Computed values

Calculations on PdB2O4 (I-42d) with HSE06 yield a calculated min. direct gap of 2.99 eV and a calculated band gap in the presence of spin-orbit coupling of 2.91 eV.
Calculations on cubic Sn2K2O3 with r²SCAN yield a calculated min. direct gap of 1.54 eV and a calculated band gap in the presence of spin-orbit coupling of 1.41 eV.
With r2SCAN+rVV10, we obtain for ordered Hg0.5Zn0.5I (#67) a calculated min. direct gap of 2.10 eV and a calculated band gap in the presence of spin-orbit coupling of 1.97 eV.
With HSE06, we obtain for Nb2Sr4O9 (#2) a calculated min. direct gap of 3.15 eV and a calculated band gap in the presence of spin-orbit coupling of 3.04 eV.